We ran r²SCAN on CaMgAgSn2 [I-4m2, No. 119] and found that its elastic stiffness constant C11 is 77.9 GPa, its elastic stiffness constant C12 is 34.3 GPa, its elastic stiffness constant C13 is 33.1 GPa, its elastic stiffness constant C33 is 110 GPa, its elastic stiffness constant C44 is 25.2 GPa and its elastic stiffness constant C66 is 14.4 GPa.